First-principles data

Task: estimate the DFT (r2SCAN) result for monoclinic Mn₂CoPt₈ in C2/m, monoclinic.
Answer: Drude plasma frequency 2.98 eV, Fermi velocity vF (rms) 2.63 ×10⁵ m/s, ρ0λ product 17.5 ×10⁻¹⁶ Ω m², lowest plasma frequency ωp 2.81 eV, maximum plasma frequency 3.15 eV and ρ × λ (best axis) 16.0 ×10⁻¹⁶ Ω m²

Task: estimate the DFT (r2SCAN) result for Mg3RuPd2Ga3 in P-62m.
Answer: average net Bader charge per Mg atom 1.59 e, average net Bader charge per Ru atom -1.28 e, average net Bader charge per Pd atom -1.57 e and average net Bader charge per Ga atom -0.12 e